First-principles data

With r²SCAN, we obtain for N5 Ti8 (#115) an interband ε2 (3 eV) of 12 and an interband ε2 (5 eV) of 8.3.
With r²SCAN, we obtain for Ca3 Cu1 Ga3 (#12) an interband ε2 (3 eV) of 7.0 and an interband ε2 (5 eV) of 5.4.
Calculations on Al1 Pt3 Sc2 (#166) with r²SCAN yield an interband ε2 (0.5 eV) of 33, an interband ε2 (0.75 eV) of 37, an interband ε2 (1 eV) of 36, an interband ε2 (1.25 eV) of 30, an interband ε2 (1.5 eV) of 20 and an interband ε2 (2 eV) of 15.
Calculations on Au1 Pd2 Pt4 (#12) with r²SCAN yield an interband ε2 (0.5 eV) of 202, an interband ε2 (0.75 eV) of 93, an interband ε2 (1 eV) of 56, an interband ε2 (1.25 eV) of 41, an interband ε2 (1.5 eV) of 31 and an interband ε2 (2 eV) of 19.
With r²SCAN, we obtain for ErAuAl (Pnma) an interband ε2 (3 eV) of 9.1 and an interband ε2 (5 eV) of 8.6.
With r²SCAN, we obtain for In1 Pd2 Sm2 (#127) an interband ε2 (0.5 eV) of 73, an interband ε2 (0.75 eV) of 65, an interband ε2 (1 eV) of 37, an interband ε2 (1.25 eV) of 21, an interband ε2 (1.5 eV) of 16 and an interband ε2 (2 eV) of 14.
Calculations on Y3PdAu2 (P4/mmm) with r²SCAN yield an interband ε2 (3 eV) of 5.6 and an interband ε2 (5 eV) of 9.3.
With r²SCAN, we obtain for N1 Ni1 Zr3 (#63) an interband ε2 (0.5 eV) of 42, an interband ε2 (0.75 eV) of 39, an interband ε2 (1 eV) of 29, an interband ε2 (1.25 eV) of 29, an interband ε2 (1.5 eV) of 28 and an interband ε2 (2 eV) of 21.
With r²SCAN, we obtain for La4ZnAl3 (P4/mmm) an interband ε2 (3 eV) of 10 and an interband ε2 (5 eV) of 4.5.
Calculations on Ca2 Ge4 Ir3 Pd1 (#115) with r²SCAN yield an interband ε2 (0.5 eV) of 70, an interband ε2 (0.75 eV) of 60, an interband ε2 (1 eV) of 43, an interband ε2 (1.25 eV) of 38, an interband ε2 (1.5 eV) of 31 and an interband ε2 (2 eV) of 12.
Calculations on Cu2 Si3 Y2 (#63) with r²SCAN yield an interband ε2 (0.5 eV) of 27, an interband ε2 (0.75 eV) of 28, an interband ε2 (1 eV) of 22, an interband ε2 (1.25 eV) of 21, an interband ε2 (1.5 eV) of 23 and an interband ε2 (2 eV) of 20.
With r²SCAN, we obtain for La3Pt8Zn (R3m) an interband ε2 (0.5 eV) of 69, an interband ε2 (0.75 eV) of 37, an interband ε2 (1 eV) of 28, an interband ε2 (1.25 eV) of 32, an interband ε2 (1.5 eV) of 25 and an interband ε2 (2 eV) of 19.
With r²SCAN, we obtain for Fe1 Mn1 P2 Pa1 (#119) an interband ε2 (3 eV) of 16 and an interband ε2 (5 eV) of 10.
With r²SCAN, we obtain for Al1 Au3 Ga4 La2 (#115) an interband ε2 (0.5 eV) of 67, an interband ε2 (0.75 eV) of 30, an interband ε2 (1 eV) of 27, an interband ε2 (1.25 eV) of 19, an interband ε2 (1.5 eV) of 17 and an interband ε2 (2 eV) of 21.
With r²SCAN+rVV10, we obtain for Ag1 Mg1 Te2 (#38) an interband ε2 (0.5 eV) of 20, an interband ε2 (0.75 eV) of 14, an interband ε2 (1 eV) of 7.8, an interband ε2 (1.25 eV) of 9.5, an interband ε2 (1.5 eV) of 9.0 and an interband ε2 (2 eV) of 2.4.
Calculations on Ag3 Ga2 In1 (#59) with r²SCAN yield an interband ε2 (3 eV) of 11 and an interband ε2 (5 eV) of 3.0.